When In5I5Cl in C2/m is calculated with r²SCAN+rVV10, the energy above hull is 106 meV/atom, the cohesive energy is 2.52 eV/atom, the states at Fermi level is 0.25 per eV per atom, the unenhanced Sommerfeld coefficient is 6.6 mJ/(mol K²), the density is 4.88 g/cm³ and the formation energy with spin-orbit coupling is -0.524 eV/atom.
We ran r2SCAN on Sc2CrTeO8 in Cmmm and found that its isochoric heat capacity (50 K) is 18 J/(mol K), its isochoric heat capacity (100 K) is 72 J/(mol K), its isochoric heat capacity (200 K) is 167 J/(mol K), its isochoric heat capacity (298 K) is 220 J/(mol K), its isochoric heat capacity (600 K) is 275 J/(mol K) and its isochoric heat capacity (1000 K) is 290 J/(mol K).
We ran r²SCAN+rVV10 on Na3ReBr2Cl6 in C2/m and found that its energy above hull is 88 meV/atom, its cohesive energy is 3.19 eV/atom, its states at Fermi level is 0.27 per eV per atom, its unenhanced Sommerfeld coefficient is 7.6 mJ/(mol K²), its density is 3.35 g/cm³ and its formation energy with spin-orbit coupling is -1.332 eV/atom.
When BaSrCuGe2Si in Fmmm is calculated with r2SCAN, the energy above hull is 31 meV/atom, the cohesive energy is 3.92 eV/atom, the states at Fermi level is 0.15 per eV per atom, the unenhanced Sommerfeld coefficient is 2.10 mJ/(mol K²) and the density is 5.14 g/cm³.
When Zr2Au4Zn3 in C2/m is calculated with r2SCAN, the energy above hull is 57 meV/atom, the cohesive energy is 3.68 eV/atom, the states at Fermi level is 0.41 per eV per atom, the unenhanced Sommerfeld coefficient is 8.73 mJ/(mol K²), the density is 12.27 g/cm³ and the formation energy with spin-orbit coupling is -0.429 eV/atom.
When Zr4Cr2Ge5 in Ibam is calculated with r2SCAN, the energy above hull is 41 meV/atom, the cohesive energy is 5.08 eV/atom, the states at Fermi level is 0.49 per eV per atom, the unenhanced Sommerfeld coefficient is 12.6 mJ/(mol K²) and the density is 7.11 g/cm³.
We ran r2SCAN on SrPt2SnGe in P4/nmm and found that its energy above hull is 5 meV/atom, its cohesive energy is 4.91 eV/atom, its states at Fermi level is 0.41 per eV per atom, its unenhanced Sommerfeld coefficient is 4.85 mJ/(mol K²), its density is 10.46 g/cm³ and its formation energy with spin-orbit coupling is -0.827 eV/atom.
We ran r2SCAN on Ca3Ru in Pnma and found that its energy above hull is 112 meV/atom, its cohesive energy is 3.02 eV/atom, its states at Fermi level is 0.58 per eV per atom, its unenhanced Sommerfeld coefficient is 5.48 mJ/(mol K²) and its density is 3.20 g/cm³.
When V5MoGe2 in P-4m2 is calculated with r²SCAN, harmonic, at constant volume, the harmonic heat capacity at 298 K by r2SCAN is 182.4 J/(mol K).
We ran r2SCAN on B2 TiRh in Pm-3m and found that its energy above hull is 46 meV/atom, its cohesive energy is 5.83 eV/atom, its states at Fermi level is 1.38 per eV per atom, its unenhanced Sommerfeld coefficient is 6.48 mJ/(mol K²) and its density is 8.48 g/cm³. Experiment gives TiRh (phase not stated) a Sommerfeld coefficient of 4.92 mJ/(mol K²) (low-temperature specific heat) and a density of 8.31 g/cm³.
We ran r2SCAN on ScAgZnAl in F-43m and found that its energy above hull is 31 meV/atom, its cohesive energy is 3.33 eV/atom, its states at Fermi level is 0.29 per eV per atom, its unenhanced Sommerfeld coefficient is 2.72 mJ/(mol K²) and its density is 6.02 g/cm³.
We ran r²SCAN+U on InMoO4 in P2_1/c and found that its isochoric heat capacity (50 K) is 15.6 J/(mol K), its isochoric heat capacity (100 K) is 45.0 J/(mol K), its isochoric heat capacity (200 K) is 90.0 J/(mol K), its isochoric heat capacity (298 K) is 114.0 J/(mol K), its isochoric heat capacity (600 K) is 138.6 J/(mol K) and its isochoric heat capacity (1000 K) is 145.2 J/(mol K).
When glassy Co0.63Fe0.13Cr0.05B0.19 is calculated with r2SCAN (remark: a learned potential made the glass), the vibrational entropy at 300 K is 3.05 k_B per atom and the zero-point energy is 48.0 meV/atom.
When Ir3Sn7 in Im-3m is calculated with r2SCAN, the isochoric heat capacity (50 K) is 97 J/(mol K), the isochoric heat capacity (100 K) is 186 J/(mol K), the isochoric heat capacity (200 K) is 231 J/(mol K), the isochoric heat capacity (298 K) is 241 J/(mol K), the isochoric heat capacity (600 K) is 247 J/(mol K) and the isochoric heat capacity (1000 K) is 249 J/(mol K).
When Li4AgGaAl2 in P-4m2 is calculated with r2SCAN, the energy above hull is 0.0 meV/atom, the cohesive energy is 2.69 eV/atom, the states at Fermi level is 0.21 per eV per atom, the unenhanced Sommerfeld coefficient is 3.92 mJ/(mol K²) and the density is 3.55 g/cm³.
When Ni2W2Si3Ge in P4mm (+3% shear strain between [100] and [001]) is calculated with PBEsol+DMFT, the electronic heat capacity coefficient γ is 14.280 mJ/(mol K²).
We ran r2SCAN on Mg2Pt3O8 in C2/m and found that its vibrational entropy (50 K) is 13 J/(mol K), its vibrational entropy (100 K) is 48 J/(mol K), its vibrational entropy (200 K) is 133 J/(mol K), its vibrational entropy (298 K) is 214 J/(mol K), its vibrational entropy (600 K) is 403 J/(mol K) and its vibrational entropy (1000 K) is 560 J/(mol K).
We ran PBEsol+DMFT on TiMn2Al in Fm-3m and found that its electronic heat capacity coefficient γ is 45.60 mJ/(mol K²).
When InTe5 in Cm is calculated with r²SCAN+rVV10, the energy above hull is 97 meV/atom, the cohesive energy is 2.61 eV/atom, the states at Fermi level is 0.62 per eV per atom, the unenhanced Sommerfeld coefficient is 8.76 mJ/(mol K²), the density is 6.66 g/cm³ and the formation energy with spin-orbit coupling is -0.088 eV/atom.
We ran self-consistent phonons (a learned potential corrected by r²SCAN+rVV10, on DFT's structure as the potential relaxed it when warm) on La3Bi2Te3 in P4/nmm (temperature: 300) and found that its vibrational entropy at 300 K by SCPH in a potential corrected to r2SCAN is 377.6 J/(mol K), its temperature from which it is stable by SCPH in a potential corrected to r2SCAN is 0.0 K and its anharmonicity σ, without zero-point motion, at 300 K by SCPH in a potential corrected to r2SCAN is 0.20.
When MgAg5 in P-62m is calculated with r2SCAN, the energy above hull is 7 meV/atom, the cohesive energy is 2.76 eV/atom, the states at Fermi level is 0.27 per eV per atom, the unenhanced Sommerfeld coefficient is 3.84 mJ/(mol K²) and the density is 8.96 g/cm³.
We ran r²SCAN+rVV10 on Nb2PtTe6 in C2/m and found that its energy above hull is 38 meV/atom, its cohesive energy is 4.32 eV/atom, its states at Fermi level is 0.21 per eV per atom, its unenhanced Sommerfeld coefficient is 4.50 mJ/(mol K²), its density is 7.74 g/cm³ and its formation energy with spin-orbit coupling is -0.454 eV/atom.
When Ti4VFe3 in P4/mmm is calculated with r2SCAN, the energy above hull is 14 meV/atom, the cohesive energy is 4.84 eV/atom, the states at Fermi level is 0.53 per eV per atom, the unenhanced Sommerfeld coefficient is 10.00 mJ/(mol K²) and the density is 6.33 g/cm³.
When Cr3Te4 in R-3 is calculated with PBEsol+DMFT, the electronic heat capacity coefficient γ is 7.035 mJ/(mol K²).